Computed values

Cr2CoC (Pnma)
functional: GGA-PBE
unit cell volume (16 atoms): 151.0 Å³

F3 H4 N1 Ni1 (I4/mcm, tetragonal)
functional: r²SCAN
unit cell volume (Z = 4): 266.0 Å³
volume per atom: 7.390 Å³

As2 Ge1 Zn1 (P-4m2, tetragonal)
functional: SevenNet-0 (machine-learned potential)
unit cell volume: 94.22 Å³
number of atoms in the cell: 4
volume per atom: 23.55 Å³

Al2 Ca3 O6 (I4/mmm, tetragonal)
functional: GGA-PBEsol
unit cell volume (22 atoms): 250.8 Å³

Ga1 Sc1 Zr1 (P4/nmm, tetragonal)
functional: optB86b-vdW
unit cell volume (Z = 2): 121.2 Å³
volume per atom: 20.20 Å³

Ag1 Hf1 In1 Pd1 (F-43m, cubic)
functional: sX-LDA
unit cell volume (16 atoms): 280.0 Å³

NaNiFeF6 (P-31c)
functional: r2SCAN+U
unit cell volume (Z = 2): 227.2 Å³

Cs2MnCl5 (P4/mmm)
functional: r2SCAN+U+rVV10
unit cell volume (Z = 1): 258.6 Å³